Calculated properties

DFT-HSE06 predicts that Al substituting for Si at the NiSi(001)/Si(001) interface (areal density 1.12 × 10¹⁴ cm⁻²) (remark: the contact is strongly strained; this method puts another site lower; an idealized interface; the same calculation in r2SCAN failed its lab check) has a site energy w.r.t. the main interface site (substitutional, bulk-like Si) of 1.69 eV, an E_rel (substitutional, Si atomic layer 3, main interface site = 0) of 1.04 eV, a relative energy (Si site in the 2nd atomic layer of NiSi vs. main interface site) of -0.13 eV and an energy at the Si site in bulk NiSi relative to the main interface site of 0.13 eV. DFT-HSE06 predicts that Mo in place of Co at the interface of CoSi2(110) on Si(110) (1.59×10¹⁴ per cm²) (remark: another sort of site lies lower; the contact is strongly strained; an idealized interface; the same calculation in r2SCAN failed its lab check) has an energy on the Co site in the first atomic layer of CoSi2 relative to the main interface site of 0.00 eV, an energy of an interstitial at the interface relative to the main interface site of -0.78 eV and an energy at the Co site in bulk CoSi2 relative to the main interface site of 0.08 eV. DFT-r2SCAN gives Al in place of Si at the interface of SiO2 on Si(001), rough model (1.69×10¹⁴ per cm²) (remark: a nearly equal site gives another shift; energies inside the insulator are largely the cost of charging the slab; an idealized interface; this method failed its lab check) a site energy w.r.t. the main interface site (substitutional, bulk-like Si) of 0.93 eV, an energy at the substitutional site in the sixth Si atomic layer relative to the main interface site of 0.91 eV, an E_rel (substitutional, Si atomic layer 3, main interface site = 0) of 0.71 eV, an interface Si-site substitution energy relative to the main interface site of 0.19 eV, an energy of the substitutional solute in the first atomic layer on the Si side, relative to the primary interface site of 0.00 eV and an energy at the Si site in bulk SiO2 relative to the main interface site of 2.04 eV. DFT-r2SCAN predicts that Te in place of Ge or Si at the interface of Ge on Si(111) (1.95×10¹⁴ per cm²) has a site energy w.r.t. the main interface site (substitutional, bulk-like Si) of 0.00 eV, an energy at the substitutional site in the sixth Si atomic layer relative to the main interface site of 0.00 eV, an E_rel (substitutional, Si atomic layer 3, main interface site = 0) of 0.01 eV, a relative energy (Si site in the 2nd Si atomic layer vs. main interface site) of 0.00 eV, an energy of the substitutional solute in the first atomic layer on the Si side, relative to the primary interface site of 0.05 eV and an energy of the substitutional solute in the first atomic layer on the Ge side, relative to the primary interface site of 0.23 eV. DFT-HSE06 predicts that the Mg-on-Al or Mg-on-Ga substitutional defect at the interface of Al0.5Ga0.5As on (001) GaAs (areal density 1.56 × 10¹⁴ cm⁻²) has an energy at the Ga site in bulk GaAs relative to the main interface site of -0.02 eV, a relative energy (Ga site in the 2nd atomic layer of GaAs vs. main interface site) of 0.01 eV, an energy on the Ga site in the first atomic layer of Al0.5Ga0.5As relative to the main interface site of 0.00 eV and an energy at the Ga site in bulk Al0.5Ga0.5As relative to the main interface site of 0.04 eV.